Simulation summary

According to r2SCAN, dilute-limit Ca incorporation in ZrHf5N5 in C2/m has a heat of solution of Ca of 0.18 eV, a heat of solution of Ca at saturation of 0.21 eV and a change of volume by one atom of Ca of 3.0 Å³.